Simulation summary

MACE-MPA-0 (machine-learned potential) predicts that SrFeSb<sub>2</sub>O<sub>6</sub> [No. 146] has a unit cell volume (hexagonal axes, 30 atoms) of 478.4 Å³.
DFT-r2SCAN predicts that In4Al2B2Sb3As5 [Amm2] has a unit cell volume (Z = 2) of 801.6 Å³.
PET-OMat-S (machine-learned potential) predicts that PbCdSnS3 [Imm2] has a unit-cell volume of 293.0 Å³ and a number of atoms in the cell of 12.
DFT-r2SCAN gives W<sub>4</sub>MnB<sub>5</sub> [No. 63] a volume of the conventional unit cell (40 atoms) of 402.0 Å³ and a volume per atom of 10.05 Å³.